According to r2SCAN+rVV10, PbSnO3 (lead metastannate) [C2/m] ((001) biaxial strain, ε = +0.75%) has a total energy per atom referenced to zero strain of 0.926 meV/atom and an average in-plane stress (tensile positive) of 1.549 GPa.
According to Stillinger-Weber (force field), Cd4Hg2Se2TeS3 [C2] has a min. optical phonon freq. at Γ (imag. as negative) of 68.11 cm-1.
At the r2SCAN with HSE06 band edges level, La on the Ba site in BaAlNbO5 [C2/c] (remark: further charges may be stable) shows an ε(+/0) − Ev of 3.86 eV.
At the r2SCAN with HSE06 band edges level, the N vacancy in LiN3 (lithium azide) [C2/m] (Wyck. 2d, x/a = 0, y/b = 0.5, z/c = 0.5) shows an emission FWHM at room temperature for hole capture in charge state 0 of 1.12 eV.
At the rVV10 level, Mo2InGaO8 [Imm2] shows a near-Fermi-level density of states (DOS, window half-width ≈ 0.4 eV) of 0.341 states/eV per atom, a degree of spin polarisation around EF of 46.69 % and a highest spin moment of any atom of 1.163 Bohr magnetons.
At the DFT (r2SCAN) level, CuPaS3 [Cmcm] shows a principal EFG component Vzz at the Cu site of 2.76 ×10²¹ V/m², a Cu-site field-gradient asymmetry parameter of 0.72, a modulus of the copper nuclear quadrupole coupling e²Qq/h of 14.7 MHz and a max. NQR freq. (Cu) of 7.95 MHz.
According to DFT (r2SCAN), MgPdCuAu [F-43m] has a Pd 4d orbital occupancy per atom of 9.6, a barycentre of the filled part of the Pd 4d band referenced to the Fermi energy of -2.88 eV, a Cu 3d orbital occupancy per atom of 9.8, a barycentre of the filled part of the Cu 3d band referenced to the Fermi energy of -2.45 eV, an Au 5d orbital occupancy per atom of 9.8 and a barycentre of the filled part of the Au 5d band referenced to the Fermi energy of -5.12 eV.
According to r2SCAN+U, CoFeO(BO3) warwickite [Pnma] has a distance to the convex hull of 25 meV/atom and a crystallographic density Dx of 4.61 g/cc.
At the DFT (r2SCAN) level, HfHg [P4/nmm] shows a crystallographic density Dx of 14.69 g/cc, an E_hull (compound itself excluded from the hull) of 42 meV/atom, a cohesive energy of 3.50 eV per atom and a total density of states (TDOS) at EF of 0.69 per eV per atom.
According to r2SCAN+rVV10, Pb2ZnO2I2 [C2/m] has a distance to the convex hull of 52 meV/atom, a cohesive energy of 3.49 eV per atom, a crystallographic density Dx of 7.61 g/cc and a ΔEf with SOC of -1.048 eV per atom.
At the DFT (r2SCAN) level, Na2CaV4O12 [P4/nbm] shows an electron effective mass in the ab plane of 29 m_0.
At the mBEEF level, Ba3NbFe2S9 [P-3m1] shows a magnetization M of 0.6 μ_B/atom.
At the AM05 level, Li3Sb (trilithium antimonide) [Fm-3m] (+2.4% shear deformation between [110] and [001]) shows a min. optical phonon freq. at Γ (imag. as negative) of 176.7 cm-1.
At the DFT (r2SCAN) level, Ti3Sn [Pm-3m] shows an E_f of -0.3 eV per atom.
According to r2SCAN+rVV10, a random alloy of Sc2Te2.688Se0.312 [Fddd] has a mixing energy of 7.4 meV/atom, a symmetric Margules parameter W of 0.131 eV per shared site, a crystallographic density Dx of 5.23 g/cc and a deviation from Vegard's law, (V − V_Vegard)/V_Vegard of 0.1 %.
According to r2SCAN + spin-orbit coupling, TlFe2Br6Cl2 [P-3] has a magneto-crystalline anisotropy energy density K_MCA of 0.53 MJ/m³, an anisotropy energy E_ani of 0.63 meV per magnetic atom, a magnetocrystalline anisotropy field μ₀H_A of 4.8 T, a dimensionless magnetic hardness (κ) of 2.93, a theoretical maximum energy product of 16 kJ/m³ and a spin magnetization μ₀M of 0.28 T.
According to DFT (r2SCAN), LaAu4In5 [C2/m] has a calculated fundamental gap including spin–orbit effects of 0.00 eV.
According to r2SCAN+U, KLiMn2Si4O12 [C2/m] (evaluated at temperature T = 300 K) has a frequency at which the normalised accumulated lattice thermal conductivity for 100 nm crystallites reaches 50% of 144 cm-1 and a frequency at which the normalised accumulated lattice thermal conductivity for 100 nm crystallites reaches 90% of 335 cm-1.
According to hybrid DFT (HSE06), TiGeO4 [I41/amd] has a calculated VBM–CBM gap of 4.4 eV.
At the DFT (r2SCAN) level, Sc5Sn2Sb2 [Cmce] shows an elastic constant C11 of 146 GPa, an elastic constant C12 of 45.6 GPa, an elastic constant C13 of 43.6 GPa, an elastic constant C22 of 141 GPa, an elastic constant C23 of 30.3 GPa and an elastic constant C33 of 139 GPa.
According to DFT (r2SCAN), Ru4RhPt [C2/m] has an imaginary part of the interband dielectric function at 3 eV of 21 and an imaginary part of the interband dielectric function at 5 eV of 4.4.
At the DFT (r2SCAN) level, BaPt5Ga3 [Cmcm] shows a N(EF) with SOC of 0.33 per eV per atom.
At the DFT (r2SCAN) level, KLiTcF6 [P-31c] shows a distance to the convex hull of 17 meV/atom, a cohesive energy of 4.39 eV per atom and a crystallographic density Dx of 3.10 g/cc.
According to rMS-RPBEl, Ta3MoN2 [P3m1] ((0001) biaxial strain, ε = +1.5%) has a mean atomic volume of 13 A^3/atom.